DFT results

tetragonal SrMnRuGe₂ [I4̄m2, No. 119]; DFT-r2SCAN; bare Drude plasma energy: 3.52 eV; lowest bare plasma energy over all polarisations: 3.10 eV; lowest-energy plasmon: 15.48 eV; solar absorptivity of the opaque material: 52 %; daylight transmittance of a 10 nm film: 29 %; width of the hyperbolic frequency range: 0.00 eV
orthorhombic PdPtCu₂ [Cmmm, No. 65]; DFT-r2SCAN; bare Drude plasma energy: 6.29 eV; lowest bare plasma energy over all polarisations: 5.81 eV; −ε1/ε2 at 633 nm: 0.66; solar absorptivity of the opaque material: 31 %; daylight transmittance of a 10 nm film: 29 %; width of the hyperbolic frequency range: 0.00 eV
ScRh2Bi [Fm-3m]; DFT-r2SCAN; bare Drude plasma energy: 4.17 eV; lowest-energy plasmon: 13.42 eV; solar absorptivity of the opaque material: 50 %; daylight transmittance of a 10 nm film: 27 %; ⟨ε2^inter⟩ (800–2500 nm): 16
rhombohedral Ca₃Pd₂Ag₇ [R3̄m, No. 166]; DFT-r2SCAN; bare Drude plasma energy: 5.12 eV; lowest bare plasma energy over all polarisations: 5.06 eV; lowest-energy plasmon: 7.58 eV; −ε1/ε2 at 633 nm: 1.4; solar absorptivity of the opaque material: 28 %; daylight transmittance of a 10 nm film: 49 %